DFT results

- RbFeSn$_{3}$O$_{8}$ [No. 8]: PBE+U cell volume (Z = 2) 363.0 Å³